Calculated properties

With SevenNet-l3i5 (machine-learned potential), we obtain for RbBrF2 (space group R-3m) (-1.5% (0001) biaxial strain) (remark: doubtful: it relaxed to a cell whose proportions differ from the given one's by over 8%; without LO-TO splitting) a highest Γ-point phonon frequency of 364 cm^-1. Calculations on Al4NiRh2 (space group R-3m) with DFT (PBEsol) (remark: without LO-TO splitting) yield a highest Γ-point phonon frequency of 358 cm^-1. Calculations on potassium hydride (space group Pm-3m) (at the lattice parameters of RbH) with DFT (PBEsol) (remark: without LO-TO splitting) yield a highest Γ-point phonon frequency of 257 cm^-1. With rVV10, we obtain for Fe3SnTe2 (space group P63/mmc) (remark: without LO-TO splitting) a highest Γ-point phonon frequency of 283 cm^-1. Calculations on SnHgLi2SSe3 (space group Cm) with DFT (r2SCAN) (remark: without LO-TO splitting) yield a highest Γ-point phonon frequency of 372 cm^-1. With MACE-MPA-0 (machine-learned potential), we obtain for Al2InCo (space group Cmcm) (remark: doubtful: it relaxed to a cell whose proportions differ from the given one's by over 8%; without LO-TO splitting) a highest Γ-point phonon frequency of 283 cm^-1. With DFT (PBEsol), we obtain for TlKI2 (space group R3m) (+4.5% strain applied along the [11-20] axis) (remark: without LO-TO splitting) a highest Γ-point phonon frequency of 106 cm^-1. Calculations on Zn6AgBa (space group P4/mmm) with DFT (PBEsol) (remark: without LO-TO splitting) yield a highest Γ-point phonon frequency of 191 cm^-1.